DFT results

Crystal; Space group; Method; Remark; Result
amorphous P0.7Ga0.3O2.2 on GaN; -; r2SCAN with hybrid band edges; "a learned potential made the glass; this method failed a lab check: barrier for electrons"; electron tunneling barrier 3.382 eV
Fe2Ir3; R-3m, no. 166; DFT (r2SCAN); metallic, and in good metals electrons carry most of the heat; "Pugh's ratio B/G 1.94; speed of longitudinal sound waves 5.24 km s⁻¹; shear sound velocity 2.89 km s⁻¹; average elastic wave velocity v_m 3.22 km s⁻¹; Debye temperature θ_D 403 K; κ_L,min 1.1 W m-1 K-1"
Y4InAl3; P4/mmm; DFT (r2SCAN); -; electronic DOS at the Fermi energy 0.33 per eV per atom
RbSn3Zn; Cmcm, no. 63; DFT (r2SCAN); -; "electrical resistivity due to phonon scattering at room temperature in the direction of highest conductivity, calculated with r²SCAN 13.48 μΩ cm; resistivity anisotropy ρ_max/ρ_min (r2SCAN) 12.75; r2SCAN electron-phonon resistivity at 77 K in the Ziman approximation 4.41 μΩ cm; temperature coefficient of the phonon-limited resistivity at room temperature in r2SCAN 0.343 % per K; electron transport lifetime τ_tr at room temperature (Drude model, r2SCAN) 9.0 fs; plasma energy ħω_p (r2SCAN) 5.14 eV"
C4Ta5Ti3; Pmc21, no. 26; DFT (r2SCAN); -; incompressibility 234 GPa
Cs2Li14Pb3O14; Immm; hybrid DFT (HSE06); -; "ε_∞ 3.47; refractive index n 1.86; n_max − n_min 0.070; reflectance in the transparent region below the gap 0.091; α_el 40.8 Å³ per formula unit"
InSe (0001) [R3m]/GdVO4 (100) [I41/amd] junction; -; r2SCAN+rVV10; -; "ideal work of separation 0.29 J/m2; shortest distance across the interface 3.05 Å; interfacial dipole -0.11 eV"
Ge2S6Si; Ibam, no. 72; r2SCANh; -; formation energy -0.5 eV atom⁻¹